Simulation summary

Compound, Symmetry, Method, Remark, Result
Ca3Cr3(PO4)4, P-1, r²SCAN+U, -, elastic tensor component C45 -2.4 GPa; elastic tensor component C46 3.0 GPa; elastic tensor component C56 -4.4 GPa
Sr2VO3(PO4), Cm, DFT-r2SCAN, -, elastic tensor component C46 25.9 GPa
CrNpOS2, C2/m, DFT-r2SCAN, -, elastic tensor component C11 172 GPa; elastic tensor component C12 74.4 GPa; elastic tensor component C13 66.2 GPa; elastic tensor component C22 200 GPa; elastic tensor component C23 72.4 GPa; elastic tensor component C33 213 GPa
C26H22Cu3N8O10, P-1, r²SCAN+rVV10, -, elastic tensor component C45 -1.1 GPa; elastic tensor component C46 -0.4 GPa; elastic tensor component C56 -1.9 GPa
Sr3FeN3, P6_3/m, DFT-r2SCAN, -, elastic tensor component C11 99.2 GPa; elastic tensor component C12 25.6 GPa; elastic tensor component C13 42.2 GPa; elastic tensor component C33 142 GPa; elastic tensor component C44 34.3 GPa
Mn2TeS6, C2/m, r²SCAN+rVV10, -, elastic tensor component C46 18.6 GPa
Ti2Ni2Sn, P4_2/mnm, DFT-r2SCAN, -, elastic tensor component C11 266 GPa; elastic tensor component C12 114 GPa; elastic tensor component C13 100 GPa; elastic tensor component C33 260 GPa; elastic tensor component C44 80.0 GPa; elastic tensor component C66 78.6 GPa
SrNi4Cu8, I4/mmm, DFT-r2SCAN, -, elastic tensor component C11 233 GPa; elastic tensor component C12 45.8 GPa; elastic tensor component C13 91.6 GPa; elastic tensor component C33 242 GPa; elastic tensor component C44 43.0 GPa; elastic tensor component C66 32.1 GPa
ZnInGaSe2S2, C2, DFT-r2SCAN, -, elastic tensor component C44 35.0 GPa; elastic tensor component C55 15.6 GPa; elastic tensor component C66 33.3 GPa; elastic tensor component C15 -0.4 GPa; elastic tensor component C25 0.1 GPa; elastic tensor component C35 0.9 GPa
BaCaSnSb2, Cmc2_1, r²SCAN+rVV10, -, elastic tensor component C44 12.9 GPa; elastic tensor component C55 20.0 GPa; elastic tensor component C66 21.4 GPa
MgZr5P6, C2/m, DFT-r2SCAN, -, elastic tensor component C46 34.1 GPa
Pd(AsF6)2, P-1, r²SCAN+rVV10, -, elastic tensor component C24 -0.6 GPa; elastic tensor component C25 2.1 GPa; elastic tensor component C26 -2.5 GPa; elastic tensor component C34 -1.2 GPa; elastic tensor component C35 -2.5 GPa; elastic tensor component C36 -4.2 GPa
SrLaAgSe3, P2_1/m, r²SCAN+rVV10, -, elastic tensor component C46 -0.5 GPa
HfCu4Si2, P4_2/mnm, DFT-r2SCAN, -, elastic tensor component C11 224 GPa; elastic tensor component C12 135 GPa; elastic tensor component C13 122 GPa; elastic tensor component C33 255 GPa; elastic tensor component C44 85.8 GPa; elastic tensor component C66 86.3 GPa
Sr2YNbO6, C2/m, DFT-r2SCAN, -, elastic tensor component C46 -6.3 GPa
MgHfPt2, Fm-3m, DFT-r2SCAN, -, elastic tensor component C11 203 GPa; elastic tensor component C12 155 GPa; elastic tensor component C44 71.3 GPa
LaPdPtAl, R3m, DFT-r2SCAN, -, elastic tensor component C11 165 GPa; elastic tensor component C12 80.6 GPa; elastic tensor component C13 75.3 GPa; elastic tensor component C33 121 GPa; elastic tensor component C44 25.1 GPa; elastic tensor component C14 -4.8 GPa
SrAu8Bi3, R3m, DFT-r2SCAN, -, elastic tensor component C11 130 GPa; elastic tensor component C12 86.5 GPa; elastic tensor component C13 72.2 GPa; elastic tensor component C33 130 GPa; elastic tensor component C44 20.1 GPa; elastic tensor component C14 -0.6 GPa
Lu2Zr2O7, C2/m, DFT-r2SCAN, elastically unstable, elastic tensor component C44 3.1 GPa; elastic tensor component C55 49.6 GPa; elastic tensor component C66 43.2 GPa; elastic tensor component C15 -16.1 GPa; elastic tensor component C25 31.5 GPa; elastic tensor component C35 3.6 GPa
BaCaCo2F8, P-1, r²SCAN+U, -, elastic tensor component C45 -6.8 GPa; elastic tensor component C46 3.2 GPa; elastic tensor component C56 -11.0 GPa
TiNbAuAl, Pmmm, DFT-r2SCAN, -, elastic tensor component C44 101 GPa; elastic tensor component C55 110 GPa; elastic tensor component C66 55.7 GPa
Y2TiPt3Ge4, P-4m2, DFT-r2SCAN, -, elastic tensor component C11 174 GPa; elastic tensor component C12 107 GPa; elastic tensor component C13 121 GPa; elastic tensor component C33 194 GPa; elastic tensor component C44 33.3 GPa; elastic tensor component C66 47.1 GPa
Ca4Au3Sn, R-3m, DFT-r2SCAN, -, elastic tensor component C11 86.9 GPa; elastic tensor component C12 38.0 GPa; elastic tensor component C13 29.2 GPa; elastic tensor component C33 86.9 GPa; elastic tensor component C44 25.9 GPa; elastic tensor component C14 -4.6 GPa
C13H17NO3, P-1, r²SCAN+rVV10, -, elastic tensor component C45 3.9 GPa; elastic tensor component C46 2.3 GPa; elastic tensor component C56 4.3 GPa
C8H6O2N2S4, P-1, r²SCAN+rVV10, -, elastic tensor component C45 3.4 GPa; elastic tensor component C46 -1.3 GPa; elastic tensor component C56 1.7 GPa
ZrGa2, Cmmm, DFT-r2SCAN, -, elastic tensor component C44 67.0 GPa; elastic tensor component C55 90.8 GPa; elastic tensor component C66 73.7 GPa
Mg4Te3Se, R3m, r²SCAN+rVV10 and r²SCAN, -, elastic tensor component C11 63.4 GPa; elastic tensor component C12 31.0 GPa; elastic tensor component C13 27.6 GPa; elastic tensor component C33 69.0 GPa; elastic tensor component C44 11.8 GPa; elastic tensor component C14 5.5 GPa
SrMg9Al3, C2/m, DFT-r2SCAN, -, elastic tensor component C44 38.6 GPa; elastic tensor component C55 26.3 GPa; elastic tensor component C66 27.1 GPa; elastic tensor component C15 0.7 GPa; elastic tensor component C25 -2.4 GPa; elastic tensor component C35 0.3 GPa
Hf3Ir2In3, P-62m, DFT-r2SCAN, -, elastic tensor component C11 231 GPa; elastic tensor component C12 116 GPa; elastic tensor component C13 109 GPa; elastic tensor component C33 180 GPa; elastic tensor component C44 87.0 GPa
Ca4TbO(BO3)3, Cm, DFT-r2SCAN, -, elastic tensor component C44 28.5 GPa; elastic tensor component C55 46.4 GPa; elastic tensor component C66 54.2 GPa; elastic tensor component C15 4.3 GPa; elastic tensor component C25 0.4 GPa; elastic tensor component C35 4.5 GPa
CaIrZn11, C2/m, DFT-r2SCAN, -, elastic tensor component C11 162 GPa; elastic tensor component C12 54.1 GPa; elastic tensor component C13 63.3 GPa; elastic tensor component C22 150 GPa; elastic tensor component C23 81.4 GPa; elastic tensor component C33 143 GPa
CuGe12Si16P3, P1, DFT-r2SCAN, -, elastic tensor component C45 11.6 GPa; elastic tensor component C46 -5.3 GPa; elastic tensor component C56 -1.7 GPa